DFT (r2SCAN) predicts that LaGdAl4 in F-43m has a mass per unit volume of 5.21 g cm⁻³, an E_compound − E_competing phases of 21 meV/atom, a cohesive energy Ec of 4.25 eV/atom and a DOS(EF) of 0.44 per eV per atom.
DFT (r2SCAN) predicts that Sb2O3 in Fd-3m, no. 227 has a mass per unit volume of 5.37 g cm⁻³, an E_compound − E_competing phases of -57 meV/atom and a cohesive energy Ec of 4.13 eV/atom. In experiments on Sb2O3 (Fd-3m), the density is 5.5837 g/cm³ (senarmontite, cubic, 299 K, X-ray density). In experiments on Sb2O3 (phase not stated), the cohesive energy is 4.0547 eV per atom (0 K).
r2SCAN+rVV10 predicts that Ag2ZrBr6 in R-3, no. 148 has a mass per unit volume of 5.11 g cm⁻³, an E_compound − E_competing phases of 6 meV/atom and a cohesive energy Ec of 3.40 eV/atom.
DFT (r2SCAN) gives Sc2RhO5 in C2/m, no. 12 a mass per unit volume of 4.40 g cm⁻³, an E_compound − E_competing phases of 180 meV/atom, a cohesive energy Ec of 6.05 eV/atom and a DOS(EF) of 0.12 per eV per atom.
DFT (r2SCAN) predicts that amorphous Mo52W25Ni14Co9 alloy (at.%) (remark: a learned potential made the glass) has a mass density ρm of 12.234 g cm⁻³, a mean coordination number of 12.707, a bond length averaged over all bonds of 2.787 Å and an energy of formation of 0.294 eV/atom.
DFT (r2SCAN) predicts that GeSi4Se4S2 in I-4m2, no. 119 has a mass per unit volume of 3.20 g cm⁻³, an E_compound − E_competing phases of 50 meV/atom and a cohesive energy Ec of 3.95 eV/atom.
r2SCAN+rVV10 predicts that amorphous Sb20As17S63 (remark: a learned potential made the glass) has a mass density ρm of 3.511 g cm⁻³, a Young's modulus (Y) of 17.126 GPa, a bond length averaged over all bonds of 2.382 Å and an energy of formation of -0.123 eV/atom.
r2SCAN+rVV10 predicts that a-(SiO2)0.942(Al2O3)0.058 (remark: a learned potential made the glass) has a dens. of 2.28 g cm⁻³.
optB86b-vdW gives Zn2ScGaS5 in R3m, no. 160 a mass per unit volume of 3.66 g cm⁻³ and an E_compound − E_competing phases of 85 meV/atom.
r2SCAN+rVV10 gives C14H11EuN2O11 in P-1 a mass per unit volume of 2.34 g cm⁻³.
DFT (r2SCAN) gives Cu3Ti2TaO8 in C2 a mass per unit volume of 5.57 g cm⁻³, an E_compound − E_competing phases of 121 meV/atom and a cohesive energy Ec of 5.94 eV/atom.
r2SCAN+rVV10 gives SrLaCuTe3 in Cmcm (remark: elastically unstable) a mass per unit volume of 5.90 g cm⁻³.
r2SCAN+rVV10 predicts that a-(In2O3)0.231(SnO2)0.392(Al2O3)0.168(MgO)0.21 (remark: a learned potential made the glass) has a mass density ρm of 5.639 g cm⁻³, a Young's modulus (Y) of 119.149 GPa, a ⟨CN_cation⟩ of 5.366, a bond length averaged over all bonds of 2.044 Å and an energy of formation of -2.244 eV/atom.
r2SCAN+U+rVV10 predicts that NaFe2(SO3)2(OH)·H2O in P-1 has a mass per unit volume of 3.06 g cm⁻³.
r2SCAN+rVV10 predicts that NaGaSe2 in I4/mcm, no. 140 has a mass per unit volume of 4.60 g cm⁻³, an E_compound − E_competing phases of 10 meV/atom and a cohesive energy Ec of 3.38 eV/atom.
r2SCAN+rVV10 gives amorphous In59Si29Sn12 oxide (remark: a learned potential made the glass) a mass density ρm of 5.525 g cm⁻³, a Young's modulus (Y) of 97.131 GPa, a ⟨CN_cation⟩ of 5.183, a bond length averaged over all bonds of 2.024 Å and an energy of formation of -2.145 eV/atom.
DFT (r2SCAN) predicts that BaLaF5 in C2/c, no. 15 has a mass per unit volume of 5.33 g cm⁻³, an E_compound − E_competing phases of 30 meV/atom and a cohesive energy Ec of 5.83 eV/atom.
DFT (r2SCAN) gives Hf3NbC4 in R-3m, no. 166 a mass per unit volume of 11.56 g cm⁻³, an E_compound − E_competing phases of 5 meV/atom, a cohesive energy Ec of 7.98 eV/atom and a DOS(EF) of 0.23 per eV per atom.
r2SCAN+rVV10 predicts that BaSbTe2F in P4/nmm has a mass per unit volume of 5.85 g cm⁻³.
DFT (r2SCAN) predicts that Ni6GaGe2Sb in P21/c has a mass per unit volume of 8.69 g cm⁻³, an E_compound − E_competing phases of 23 meV/atom, a cohesive energy Ec of 4.37 eV/atom and a DOS(EF) of 0.59 per eV per atom.
DFT (r2SCAN) predicts that LiInAl4S8 in F-43m has a mass per unit volume of 3.07 g cm⁻³ and a cohesive energy Ec of 4.23 eV/atom.
DFT (r2SCAN) gives CuNi14CoTh16N32 in I4, no. 79 a mass per unit volume of 10.33 g cm⁻³, an E_compound − E_competing phases of 39 meV/atom, a cohesive energy Ec of 6.09 eV/atom and a DOS(EF) of 0.14 per eV per atom.
DFT (r2SCAN) predicts that Ca3SnN3 in R-3 has a mass per unit volume of 3.61 g cm⁻³, an E_compound − E_competing phases of 59 meV/atom and a cohesive energy Ec of 4.21 eV/atom.
r2SCAN+rVV10 gives a-ZrO2–TiO2 (89 mol% ZrO2, 11 mol% TiO2) (remark: a learned potential made the glass) a mass density ρm of 5.391 g cm⁻³, a Young's modulus (Y) of 140 GPa, a ⟨CN_cation⟩ of 6.53, a bond length averaged over all bonds of 2.118 Å and an energy of formation of -3.62 eV/atom.